Formula, Space group, Functional, Electric field gradient Vzz at Ta [×10²¹ V/m²], (Vxx − Vyy)/Vzz at the Ta site, Magnitude of the Ta quadrupole coupling constant [MHz], Highest ν_NQR(Ta) [MHz]
TaMo6, I4/mmm, r2SCAN meta-GGA, 3.57, 0.00, 273, 58.6